Calculated properties

r²SCAN predicts that strontium nickel vanadium oxide (Sr3NiV2O9) (P-3m1) (remark: another spin order may be lower) has a magnetic moment of 2.00 μB per formula unit.
r2SCAN+rVV10 predicts that Sc4AsSe3 (I4/mmm) has a magnetic moment of 0.00 μB per formula unit.
HSE06 predicts that GdVO4 (P4/nbm) (remark: other calculations of this phase find no net moment) has a magnetic moment of 7.00 μB per formula unit.
r2SCAN+rVV10 gives Ce(AsO4)F (Pnma) a magnetic moment of 0.00 μB per formula unit.
r2SCAN+rVV10 gives the Cs-Hg-Bi compound CsHgBi (P4/nmm) a magnetic moment of 0.00 μB per formula unit.
r²SCAN predicts that yttrium rhodium titanium oxide (YRhTiO5) (Pbam) has a magnetic moment of 0.00 μB per formula unit.
r²SCAN gives the Ni-Cu-Zn-Sn compound NiCuZnSn (F-43m) a magnetic moment of 0.00 μB per formula unit.
r²SCAN gives Ca3UO6 (tricalcium uranate) (P2_1/c) a magnetic moment of 0.00 μB per formula unit.